{"formula": "Al8Pd3Ca3", "sg": "C2/m", "xc": "DFT (r2SCAN)", "imaginary part of the dielectric constant due to interband transitions at 0.5 eV": 52, "imaginary part of the dielectric constant due to interband transitions at 0.75 eV": 46, "imaginary part of the dielectric constant due to interband transitions at 1 eV": 40, "imaginary part of the dielectric constant due to interband transitions at 1.25 eV": 37, "imaginary part of the dielectric constant due to interband transitions at 1.5 eV": 32, "imaginary part of the dielectric constant due to interband transitions at 2 eV": 22}
{"formula": "Sn4Ni3", "sg": "C2/m", "xc": "DFT (r2SCAN)", "spectral reflectance R(λ) at 450 nm [%]": 50, "spectral reflectance R(λ) at 550 nm [%]": 54, "spectral reflectance R(λ) at 633 nm [%]": 57, "spectral reflectance R(λ) at 650 nm [%]": 57}
{"formula": "BiPCl", "sg": "C2/m", "xc": "r2SCAN + SOC", "spin-orbit-induced spin splitting in the valence band [meV]": 0.00, "valence-band spin-splitting constant [eV Å]": 0.00, "conduction-band spin splitting [meV]": 0.00, "spin-splitting parameter α of the conduction band [eV Å]": 0.00}
{"formula": "amorphous HfO2-Al2O3-Y2O3 (molar ratio 81.7:15.4:3)", "xc": "DFT (r2SCAN)", "remark": "a learned potential made the glass", "static dielectric constant": 16.077}